DFT results

r²SCAN predicts that Mg3GeO5 [P4/nmm] has a unit-cell volume of 199.1 Å³ and a number of atoms in the cell of 18. PBE0 predicts that HfSnO4 [Cmmm] has a unit-cell volume of 147.8 Å³, a number of formula units Z of 2 and a volume per atom of 12.32 Å³. r2SCAN+D3(BJ) predicts that ScCuO2 [P-421m] has a unit-cell volume (Z = 2) of 86.07 Å³. PW91 predicts that WZ indium phosphide has a unit-cell volume (Z = 2) of 105.7 Å³. PBEsol predicts that SrNi2Ir3 [P6/mmm] has a unit-cell volume (6 atoms) of 95.64 Å³ and a volume per atom of 15.94 Å³. vdW-DF-cx predicts that Sr2YAgSe4 [P2/m] has a unit-cell volume of 214.7 Å³ and a number of formula units Z of 1. r²SCAN predicts that Li3AmSb2 [P-3m1] has a unit-cell volume (6 atoms) of 133.9 Å³. WC gives Pb2SO [Pmma] a unit-cell volume of 172.1 Å³, a number of formula units Z of 2 and a volume per atom of 21.52 Å³. HSE06 predicts that ordered PbHf0.5Ti0.5O3 [I4mm] has a unit-cell volume of 267.4 Å³ and a number of atoms in the cell of 20. r2SCAN+rVV10 predicts that As2O2Cl6 [P21/c] has a unit-cell volume (20 atoms) of 459.8 Å³. vdW-DF predicts that HfSb2 [P4/nmm] has a unit-cell volume of 156.3 Å³ and a number of formula units Z of 2. r2SCAN+rVV10 gives Rb2HfSi3O9 [P63/m] a unit-cell volume of 433.2 Å³, a number of atoms in the cell of 30 and a volume per atom of 14.44 Å³.